First-principles data

Calculations on FeRu2B (space group P6_3/mmc) with DFT (r2SCAN) yield a unit-cell volume of 93.44 Å³ and a number of formula units Z of 2.

Calculations on Ag4Al3In (space group P-6m2) with PET-OMAD-S (machine-learned potential) yield a cell volume V (8 atoms) of 136.4 Å³.

Calculations on MgBeSiO4 (space group I-4) with DFT (r2SCAN) yield a cell volume of 145.9 Å³ and a number of formula units Z of 2.

Calculations on SmCu2O4 (space group C2/c) with DFT (r2SCAN) yield a volume of the conventional unit cell (28 atoms) of 315.8 Å³ and a volume per atom of 11.28 Å³.